r2SCAN meta-GGA gives Na2Ti2As2O [I4/mmm, no. 139] (remark: may be too low, without LO-TO splitting) a high-frequency edge of the phonon DOS of 574 1/cm. r2SCAN+rVV10 predicts that intermetallic ScAgBi2 [P4/nmm, no. 129] has an elastic stiffness constant C11 of 104 GPa, an elastic stiffness constant C12 of 67.8 GPa, an elastic stiffness constant C13 of 53.7 GPa, an elastic stiffness constant C33 of 78.9 GPa, an elastic stiffness constant C44 of 22.0 GPa and an elastic stiffness constant C66 of 37.1 GPa. r2SCAN+rVV10 with HSE06 band edges predicts that the Mg_{In} defect in copper indium telluride CuInTe2 [I-42d, no. 122] (at the defect's most favorable μ limit) has a formation energy (E_F = E_g/2) of 0.04 eV. HSE06 hybrid DFT predicts that K2TaNbO6 [Imm2] has a lattice parameter along the a axis of 5.672 Å, a length of lattice vector b of 7.937 Å, a c-axis length of 5.687 Å, a volumetric mass density of 5.812 g cm⁻³ and an average nearest-neighbour interatomic distance of 2.085 Å. r2SCAN meta-GGA predicts that the titanium tin boride Ti3SnB [P6_3/mmc, no. 194] has a density of states at the Fermi level with spin-orbit coupling of 0.44 per eV per atom. r2SCAN + SOC gives β-RuP4 [P-1, no. 2] an electronic band gap at the r2SCAN+SOC level of 1.31 eV. Experiment gives it a band gap of 0.64 eV (h, triclinic, powder, 400 to 550 K, thermal gap, twice the resistivity activation energy, resistivity vs temperature). r2SCAN meta-GGA predicts that the hafnium iron silicide HfFe2Si2 [Pbcm, no. 57] has an average partial charge on hafnium by Bader partitioning of 1.62 e, an average partial charge on iron by Bader partitioning of -0.34 e and an average partial charge on silicon by Bader partitioning of -0.47 e. r2SCAN meta-GGA gives non-crystalline Zn0.63Ga0.37O1.19 (remark: a learned potential made the glass) a static k value of 11.4. r2SCAN shifted to the HSE06 gap gives Np2O2BrCl [P4mm, no. 99] a calculated optical absorption onset relative to E_g of 0.39 eV, an optical absorption edge at 10 μm⁻¹ (direct transitions only) of 3.00 eV, a direct-transition absorption coefficient α(589 nm) of 0.00 per μm and a limiting efficiency of a 0.5-micrometre-thick solar cell based on the direct absorption spectrum of 6.5 %. r2SCAN meta-GGA predicts that intermetallic Zr3Pd2CuZn3 [P-62m, no. 189] has a zirconium 4d occupation number per atom of 3.2, a DOS-weighted average of E − E_F over occupied Zr 4d states of -2.21 eV, a palladium 4d occupation number per atom of 9.2, a DOS-weighted average of E − E_F over occupied Pd 4d states of -4.11 eV, a copper 3d occupation number per atom of 9.7 and a DOS-weighted average of E − E_F over occupied Cu 3d states of -3.34 eV. r2SCAN+rVV10 with HSE06 band edges gives the Br_{S} defect in Nb2PS10 [P2_12_12, no. 18] (Wyckoff position 4c at (0.19, 0.72, 0.07)) a charge-state transition level (+/0) referenced to the VBM of 0.64 eV, a charge-state transition level (+/0) under the CBM of 1.72 eV, a charge-state transition level (0/−) referenced to the VBM of 0.74 eV and a charge-state transition level (0/−) under the CBM of 1.62 eV. PET-OMAD-S (machine-learned potential) gives cubic K2SiH6 [Fm-3m, no. 225] a lowest zone-center optical phonon frequency (negative if imaginary) of 128.3 1/cm.